Calculations on the monoclinic Zr2PtGe (100) surface in No. 11 (film thickness 10.2 Å) with PBEsol yield a surface energy σ of 1.80 J/m2.
With r2SCAN, we obtain for the hexagonal Hf6PtAl2 (11-21) surface in No. 189 a surface energy σ of 1.95 J/m2.